Simulation summary

PdPt3Ag2 (space group P-3m1) by DFT-r2SCAN => states at the Fermi level 0.66 per eV per atom
monoclinic calcium protactinium plutonium nitride Ca$_{2}$PaPuN$_{4}$ (space group P2/m, #10) by DFT-r2SCAN => states at the Fermi level 0.091 per eV per atom
orthorhombic Ru-Pd-Zn compound RuPd$_{4}$Zn$_{5}$ (space group Pmmm, #47) by DFT-r2SCAN => states at the Fermi level 0.29 per eV per atom
hexagonal hafnium beryllium silicide HfBeSi (space group P6$_{3}$/mmc, #194) by DFT-r2SCAN => states at the Fermi level 0.12 per eV per atom
orthorhombic Y-Co-Ru compound Y$_{6}$Co$_{2}$Ru (space group Immm, #71) by DFT-r2SCAN => states at the Fermi level 0.72 per eV per atom
SrNi2Ir3 (space group P6/mmm) by DFT-r2SCAN => states at the Fermi level 0.94 per eV per atom
tetragonal Cr-Al compound CrAl (space group P4/nmm, #129) by DFT-r2SCAN => states at the Fermi level 0.36 per eV per atom
hexagonal Y-Co-Al compound YCo$_{2}$Al$_{9}$ (space group P6/mmm, #191) by DFT-r2SCAN => states at the Fermi level 0.34 per eV per atom